DFT results

DFT (PBEsol) gives Sc2Ni4BCSi2 in Amm2, no. 38 a formation energy of -0.60 eV atom⁻¹.